Simulation summary

Fe2N [P-1]; r²SCAN; E_form -0.02 eV/atom [expt.: Fe2N (phase not stated): formation enthalpy = -0.01301 eV/atom (298 K)]